Simulation summary

Q: What does HSE06+SOC give for HgSnS (P21/m)?
A: The σ/τ (undoped, 300 K) is 17 ×10¹⁸ per Ω m s, the σ/τ (undoped, 600 K) is 22 ×10¹⁸ per Ω m s and the σ/τ (undoped, 900 K) is 30 ×10¹⁸ per Ω m s.

Q: What does HSE06+SOC give for Bi4SeS5 (C2/m)?
A: The intrinsic electrical conductivity in the most conductive direction divided by the relaxation time at 300 K is 0.0019 ×10¹⁸ per Ω m s, the intrinsic electrical conductivity in the most conductive direction divided by the relaxation time at 600 K is 0.40 ×10¹⁸ per Ω m s, the intrinsic electrical conductivity in the most conductive direction divided by the relaxation time at 900 K is 2.9 ×10¹⁸ per Ω m s, the intrinsic conductivity per relaxation time σ/τ at 300 K along the second most conductive axis is 0.00085 ×10¹⁸ per Ω m s, the intrinsic conductivity per relaxation time σ/τ at 600 K along the second most conductive axis is 0.21 ×10¹⁸ per Ω m s and the intrinsic conductivity per relaxation time σ/τ at 900 K along the second most conductive axis is 1.7 ×10¹⁸ per Ω m s.

Q: What does r2SCAN+SOC give for CuC2NH2Br (P-1) (remark: The undoped crystal's own electrons and holes change the coefficient by 10 μV/K or more up to 10¹⁹ per cm³ at 900 K, and the second set's often at heavier doping and lower temperature too. Those values hang on the gap, and on giving electrons and holes the same relaxation time. r2SCAN usually makes a gap too narrow. HSE06 gives these bands a gap of 2.04 eV)?
A: The intrinsic electrical conductivity in the most conductive direction divided by the relaxation time at 600 K is 0.0011 ×10¹⁸ per Ω m s, the intrinsic electrical conductivity in the most conductive direction divided by the relaxation time at 900 K is 0.041 ×10¹⁸ per Ω m s, the intrinsic conductivity per relaxation time σ/τ at 600 K along the second most conductive axis is 0.00084 ×10¹⁸ per Ω m s, the intrinsic conductivity per relaxation time σ/τ at 900 K along the second most conductive axis is 0.030 ×10¹⁸ per Ω m s, the lowest principal conductivity over scattering time at 600 K without doping is 0.00020 ×10¹⁸ per Ω m s and the lowest principal conductivity over scattering time at 900 K without doping is 0.0075 ×10¹⁸ per Ω m s.

Task: estimate the r2SCAN+SOC result for SrIr<sub>2</sub>B<sub>2</sub> (Fddd) (remark: The undoped crystal's own electrons and holes change the coefficient by 10 μV/K or more up to 10²¹ per cm³ at 300 K, up to 10²¹ at 600 K and up to 10²¹ at 900 K, and the second set's often at heavier doping and lower temperature too. Those values hang on the overlap, and on giving electrons and holes the same relaxation time. r2SCAN can close a real gap. HSE06 gives these bands no gap).
Answer: σ/τ (undoped, 300 K) 100 ×10¹⁸ per Ω m s, σ/τ (undoped, 600 K) 100 ×10¹⁸ per Ω m s and σ/τ (undoped, 900 K) 110 ×10¹⁸ per Ω m s